Calculated properties

Q: What does r2SCAN+rVV10 shifted to the HSE06 gap give for the potassium scandium bromide KScBr4 (C2/c)?
A: The refractive index at 589 nm (at 59° from a) is 1.83, the refractive index at 589 nm (along b) is 1.90 and the refractive index at 589 nm (at 25° from c) is 1.92.

Q: What does r2SCAN shifted to the HSE06 gap give for Ba3Cu2Fe2O5Se2 (I4/mmm)?
A: The refractive index at 589 nm (across c) is 2.62 and the refractive index at 589 nm (along c) is 2.70.

Task: estimate the r2SCAN+rVV10 shifted to the HSE06 gap result for Sr2SiS4 (Pnma).
Answer: refractive index at 589 nm (along a) 2.06, refractive index at 589 nm (along b) 2.06 and refractive index at 589 nm (along c) 2.07

Q: What does r2SCAN+rVV10 shifted to the HSE06 gap give for C28H30N4O2S2 (P-1)?
A: The refractive index at 589 nm (at 32° from b) is 0.30, the refractive index at 589 nm (at 25° from a) is 1.63 and the refractive index at 589 nm (at 27° from c) is 2.29.

Task: estimate the r2SCAN+rVV10 shifted to the HSE06 gap result for Rb6H4Se (Cmcm).
Answer: refractive index at 589 nm (along a) 1.78, refractive index at 589 nm (along b) 1.82 and refractive index at 589 nm (along c) 1.80

Q: What does r2SCAN+U shifted to the HSE06 gap give for BaMn(SO4)2 (C2/m)?
A: The refractive index at 589 nm (at 15° from a) is 1.62, the refractive index at 589 nm (along b) is 1.63 and the refractive index at 589 nm (at 20° from c) is 1.65.

Task: estimate the r2SCAN shifted to the HSE06 gap result for SnTaV3O12 (R3c).
Answer: refractive index at 589 nm (across c) 2.01 and refractive index at 589 nm (along c) 2.00

Task: estimate the r2SCAN shifted to the HSE06 gap result for Na2CuAsS4 (I-4).
Answer: refractive index at 589 nm (across c) 2.70 and refractive index at 589 nm (along c) 2.60

Q: What does r2SCAN+U shifted to the HSE06 gap give for 15R-BaMnO3?
A: The refractive index at 589 nm (across c) is 2.25 and the refractive index at 589 nm (along c) is 2.46.

Task: estimate the r2SCAN shifted to the HSE06 gap result for CaMgGe2S6 (C2/c).
Answer: refractive index at 589 nm (along b) 2.46, refractive index at 589 nm (at 33° from a) 2.47 and refractive index at 589 nm (at 22° from c) 2.57

Task: estimate the r2SCAN+U+rVV10 shifted to the HSE06 gap result for the silver vanadium chloride AgVCl5 (C2/c).
Answer: refractive index at 589 nm (along b) 2.04, refractive index at 589 nm (at 4° from c) 2.06 and refractive index at 589 nm (nearly perpendicular to the bc plane) 2.20

Task: estimate the r2SCAN+rVV10 shifted to the HSE06 gap result for the cesium strontium uranium sulfide Cs2SrU3S8 (R3m).
Answer: refractive index at 589 nm (across c) 2.61 and refractive index at 589 nm (along c) 1.90